Calculated properties

crystal, symmetry, functional, remark, result
Y4N3, R-3m, vdW-DF-cx, -, cell volume (hexagonal axes) 356.6 Å³; number of atoms in the cell 21
Li4Sr3SnPbN6, Cm, DFT (PBEsol), -, cell volume 439.5 Å³; number of formula units Z 2
Ta4FeTe4Se4, F-43m, DFT (PBE), not the ground state, cell volume 1316 Å³; number of formula units Z 4
MgHgZn2Se4, I-4, r2SCAN meta-GGA, -, cell volume 402.2 Å³; number of atoms in the cell 16
AgGa2S3Cl, Cm, DFT-LDA, -, cell volume 301.0 Å³; number of atoms in the cell 14
4H-SiC, -, OFR2, -, cell volume (8 atoms) 83.38 Å³
Ca3Si4, Imma, r2SCAN meta-GGA, -, cell volume (Z = 4) 620.8 Å³; volume per atom 22.17 Å³
SnSb, P4/mmm, PW91, -, cell volume (Z = 1) 60.36 Å³
IrNiSi2, Pmn21, SevenNet-0 (machine-learned potential), doubtful: it relaxed to a cell whose proportions differ from the given one's by over 8%, cell volume (Z = 2) 107.2 Å³
Tm2NiAl12, P4/nbm, DFT (PBE), -, cell volume (30 atoms) 554.7 Å³
Np2Rh2Sn, P4/mbm, optPBE-vdW, -, cell volume (10 atoms) 211.7 Å³; volume per atom 21.17 Å³
As2Se3, P21/c, SevenNet-0+D3(BJ) (machine-learned potential), -, cell volume (Z = 4) 467.1 Å³; volume per atom 23.35 Å³